DFT results

compound & symmetry & theory & excess enthalpy over a mechanical mixture of Fm-3m NiSn$_{2}$ and Fm-3m NiGe$_{2}$ [meV atom⁻¹] \\
\hline
Ni4Sn5Ge3 & P-43m & DFT-LDA & 41.13 \\